InLa3O6 (R-3, no. 148) by r2SCAN meta-GGA => unit cell volume (hexagonal axes) 1014 Å³, number of formula units Z 6
NbGa2 (P6/mmm) by r2SCAN meta-GGA => unit cell volume (Z = 1) 47.75 Å³
Cu7NiO4 (R-3m, no. 166) by r2SCAN meta-GGA => unit cell volume (hexagonal axes) 450.7 Å³, number of formula units Z 3
CaHN (Pnma, no. 62) by DFT (PBEsol) => unit cell volume (12 atoms) 132.5 Å³
Au4Cl3Cs8H (R-3m, no. 166) by r²SCAN+rVV10 => unit cell volume (hexagonal axes) 2039 Å³, number of atoms in the cell 48
TmPt3 (Pm-3m) by RPBE => unit cell volume 69.88 Å³, number of atoms in the cell 4
Mn2Pd5Pt2 (P-1) by r2SCAN meta-GGA => unit cell volume (9 atoms) 134.2 Å³
HN3Si2 (P63/m, no. 176) by r²SCAN+rVV10 => unit cell volume 443.2 Å³, number of formula units Z 6
AsCu2F (P21, no. 4) by r²SCAN+rVV10 => unit cell volume 984.2 Å³, number of formula units Z 18
SnHfSi2O8 (Cmmm) by r2SCAN meta-GGA => unit cell volume (Z = 2) 240.0 Å³
La3NZn (P4/mmm, no. 123) by HSE06 hybrid DFT => unit cell volume (5 atoms) 123.9 Å³, volume per atom 24.77 Å³
Nb2VB6 (R-3m) by SevenNet-l3i5 (machine-learned potential) => unit cell volume (hexagonal axes) 242.0 Å³, number of formula units Z 3
InSb2S4Cl (C2/m) by r2SCAN meta-GGA => unit cell volume (Z = 4) 807.4 Å³
O4SiTi (Cmmm, no. 65) by vdW-DF => unit cell volume 115.1 Å³, number of formula units Z 2
GaIn2N4Sc (C2/m, no. 12) by DFT (PBEsol) => unit cell volume (16 atoms) 183.4 Å³, volume per atom 11.47 Å³
BeSb2Sr2 (Pmmn, no. 59) by r²SCAN+rVV10 => unit cell volume (10 atoms) 301.8 Å³, volume per atom 30.18 Å³
BaO7U2 (I41/amd, no. 141) by r2SCAN meta-GGA => unit cell volume (40 atoms) 614.8 Å³
Ge2Sb2Se6Sn (R3m, no. 160) by rev-vdW-DF2 => unit cell volume (hexagonal axes) 856.5 Å³, number of atoms in the cell 33
Rh3Si2Te4 (P21/c, no. 14) by r2SCAN meta-GGA => unit cell volume (18 atoms) 365.8 Å³
As3Sr5 (C2/m, no. 12) by r2SCAN meta-GGA => unit cell volume (32 atoms) 1036 Å³
Na2LuZn3Ge3 (P3m1) by r2SCAN meta-GGA => unit cell volume 178.2 Å³, number of formula units Z 1
Co2HfSi2 (Fmmm) by HSE06 hybrid DFT => unit cell volume (Z = 4) 259.4 Å³
CHf2In MAX phase by r2SCAN meta-GGA => unit cell volume (8 atoms) 140.6 Å³
LuPd3 (Pm-3m) by PET-OMat (a learned potential that was trained on PBE), at its own relaxed structure and not DFT's => unit cell volume 67.72 Å³, number of atoms in the cell 4, volume per atom 16.93 Å³
LaScSe3 (P3m1, no. 156) by DFT (PBEsol) => unit cell volume 127.1 Å³, number of formula units Z 1
TiVMoSnS8 (P2/m) by r²SCAN+D3(BJ) => unit cell volume (12 atoms) 235.7 Å³
BaGe2Pt3 (C2/m, no. 12) by r2SCAN meta-GGA => unit cell volume (Z = 6) 702.4 Å³
VMnCo6 (P-6m2) by rVV10 => unit cell volume (Z = 1) 86.04 Å³
chalcopyrite AgGaS2 (I-42d) by SCAN => unit cell volume (Z = 4) 341.5 Å³
ordered In0.5Ga0.5Sb (P-4m2, no. 115) by SOGGA => unit cell volume (8 atoms) 249.6 Å³
ordered Fe3Ga0.5In0.5 (P4/mmm, no. 123) by DFT (PBEsol) => unit cell volume 99.40 Å³, number of atoms in the cell 8
FeRh2Ga3 (P4/mmm) by DFT (PBEsol) => unit cell volume (6 atoms) 76.55 Å³